First-principles data

Compound; Symmetry; Case; Functional; Remark; Result
C13H18N2O3; P21; -; r2SCAN+rVV10; -; "ΔE_hull 246 meV/atom; atomisation energy per atom 4.61 eV/atom; density 1.31 g/cm^3"
Sr3CaHf4O12; Pm; point defect La_Ca, in the growth limit that most favours this defect; r2SCAN with HSE06 band edges; further charges may be stable; formation energy with the Fermi level at midgap -1.99 eV